{"formula": "CuSiO3", "sg": "Cm", "xc": "DFT (r2SCAN)", "remark": "another spin order may be lower", "magnetic moment [μB/formula unit]": 1.00}
{"formula": "Mo₂ReSi₆", "sg": "No. 69", "xc": "DFT (r2SCAN)", "magnetic moment [μB/formula unit]": 0.00}
{"formula": "YIrSn", "sg": "No. 189", "xc": "r2SCAN+rVV10", "magnetic moment [μB/formula unit]": 0.00}
{"formula": "RbHf₂N₃", "sg": "No. 139", "xc": "DFT (r2SCAN)", "magnetic moment [μB/formula unit]": 0.00}
{"formula": "MgCuAs", "sg": "P4/nmm", "xc": "hybrid DFT (HSE06)", "magnetic moment [μB/formula unit]": 0.00}
{"formula": "orthorhombic Bi2Se3", "sg": "Pnma", "xc": "r2SCAN+rVV10", "magnetic moment [μB/formula unit]": 0.00}
{"formula": "CdZn(CN2)2", "sg": "P-4m2", "xc": "r2SCAN+rVV10", "magnetic moment [μB/formula unit]": 0.00}
{"formula": "CoInO₄", "sg": "No. 14", "xc": "DFT (r2SCAN)", "remark": "another spin order may be lower", "magnetic moment [μB/formula unit]": 2.00}
{"formula": "Na₂Li₄GeSbS₂", "sg": "No. 119", "xc": "vdW-DF3-opt2", "magnetic moment [μB/formula unit]": 0.00}
{"formula": "Bi7CoAl8(BO3)16", "sg": "C2", "xc": "DFT (r2SCAN)", "remark": "the magnetic order is undecided", "magnetic moment [μB/formula unit]": 4.0}
{"formula": "Be₂B₃P₇O₂₄", "sg": "No. 81", "xc": "r2SCAN+rVV10", "magnetic moment [μB/formula unit]": 0.00}
{"formula": "BOF", "sg": "P41", "xc": "r2SCAN0", "magnetic moment [μB/formula unit]": 0.00}
{"formula": "CrCoPd₂", "sg": "No. 123", "xc": "DFT-PBEsol", "remark": "doubtful; another spin order may be lower", "magnetic moment [μB/formula unit]": 1.23}
{"formula": "MgAs2", "sg": "I4122", "xc": "DFT (r2SCAN)", "magnetic moment [μB/formula unit]": 0.00}
{"formula": "Cs2AgSbSe4", "sg": "Fddd", "xc": "r2SCAN+rVV10", "magnetic moment [μB/formula unit]": 0.00}
{"formula": "Al₂VO₄", "sg": "No. 74", "xc": "r2SCAN+U", "magnetic moment [μB/formula unit]": 0.00}
{"formula": "K2MnGeBr6", "sg": "R-3", "xc": "r2SCAN+U+rVV10", "magnetic moment [μB/formula unit]": 0.00}
{"formula": "Be(HCO₃)(OH)", "sg": "No. 9", "xc": "hybrid DFT (HSE06)", "magnetic moment [μB/formula unit]": 0.00}
{"formula": "Mn3FeCo4As2", "sg": "I4/mmm", "xc": "DFT (r2SCAN)", "magnetic moment [μB/formula unit]": 0.00}
{"formula": "Pb₇MgSn₈Te₁₆", "sg": "No. 8", "xc": "HSEsol", "magnetic moment [μB/formula unit]": 0.00}
{"formula": "pyrochlore Lu₂Mn₂O₇", "xc": "DFT-PBEsol", "magnetic moment [μB/formula unit]": 6.00}
{"formula": "BaTiO₃ (BTO)", "sg": "No. 38", "xc": "r2SCANh", "magnetic moment [μB/formula unit]": 0.00}
{"formula": "C-type AlP3O9", "sg": "Cc", "xc": "DFT (r2SCAN)", "magnetic moment [μB/formula unit]": 0.00}
{"formula": "TiMnO₃-I", "xc": "RPBE", "remark": "not the ground state", "magnetic moment [μB/formula unit]": 5.0}